Calculated properties

cubic AuF6Sb in Fm-3m, holes in the valence band; r2SCAN with spin–orbit coupling (remark: The undoped crystal's own electrons and holes change the coefficient by 10 μV/K or more up to 10²⁰ per cm³ at 600 K and up to 10²⁰ at 900 K, and the second set's often at heavier doping and lower temperature too. Those values, of which some even have their sign reversed, hang on the gap, and on giving electrons and holes the same relaxation time. r2SCAN usually makes a gap too narrow. HSE06 gives these bands a gap of 1.70 eV); largest ratio of power factor to scattering time at 300 K: 26 ×10¹⁰ W/(m K² s); largest ratio of power factor to scattering time at 600 K: 28 ×10¹⁰ W/(m K² s); largest ratio of power factor to scattering time at 900 K: 25 ×10¹⁰ W/(m K² s)
monoclinic Al3N4Sc in Cm, Al-site vacancy, site at 0.24 0 0.9, multiplicity 2, Wyckoff letter a; r2SCAN with HSE06 band edges; no. of unpaired electrons for defect charge +3: 0.00; no. of unpaired electrons for defect charge +2: 1; no. of unpaired electrons for defect charge +1: 0.00; no. of unpaired electrons for defect charge 0: 3; no. of unpaired electrons for defect charge -1: 2; no. of unpaired electrons for defect charge -2: 1
C4H10N4O2 in C2/c; r2SCAN+rVV10; m* of holes at 2° from the normal to (100): 12 mₑ; hole band mass in a direction inclined at 2° to [001]: 44 mₑ
SrAu2 in Imma; r²SCAN; electron-phonon resistivity at 300 K: 16.0 μΩ·cm